DFT results

| Formula | Symmetry | System | Theory | Result |
|---|---|---|---|---|
| rhombohedral Sr3SeF3 | R-3, rhombohedral | - | DFT-r2SCAN | electron effective mass 1.80 mₑ |
| hexagonal Rb3Rh2H9 (rubidium rhodium hydride) | P6_3/mmc, hexagonal | - | DFT-r2SCAN | E_hull 0.0 meV/atom; crystal binding energy relative to isolated atoms 2.79 eV atom⁻¹; mass per unit volume 3.43 g/cm^3 |
| hexagonal Li3LaAs2 (lithium lanthanum arsenide) | P6_3mc, hexagonal | - | r²SCANh | calculated smallest direct gap 2.35 eV; calculated electronic band gap Eg with SOC included 1.74 eV; mass per unit volume 4.17 g/cm^3; energy above the lowest-energy combination of other phases 36 meV/atom |
| AgBi2Se3Cl | P21/m | F on Se's site, site 2e at 0.69 0.25 0.59 | DFT-HSE06 | (+1/0) charge transition level above the VBM 1.10 eV; (+1/0) charge transition level below the CBM 0.00 eV |
| orthorhombic Ba3Hf2S7 (barium hafnium sulfide) | Cmmm, orthorhombic | - | DFT-HSE06 | calculated 1L band gap 1.51 eV |
| BiGaO3(001) deposited on SiSe2(100) | - | - | r²SCAN+rVV10 | ideal work of separation 0.18 J/m^2; shortest interatomic distance across the interface 2.84 Å; interface dipole 0.32 eV |
| triclinic RbAc(SO4)2 | P-1, triclinic | - | r²SCAN shifted to the HSE06 gap | direct optical absorption onset E_onset at 1 μm⁻¹ 8.35 eV; calculated excess of the optical onset over the energy gap 0.58 eV; direct optical absorption onset E_onset at 10 μm⁻¹ 8.55 eV; α_dir(589 nm) 0.00 per μm; ideal solar conversion efficiency of a 0.5 micron thick PV cell without phonon-assisted absorption 0.0 % |
| hexagonal HfTa5N6 (hafnium tantalum nitride) | P-6m2, hexagonal | on the lattice of HfZr5N6 | DFT (LDA) | near-Fermi-level density of states (DOS, window half-width ≈ 0.4 eV) 0.321 states/eV per atom |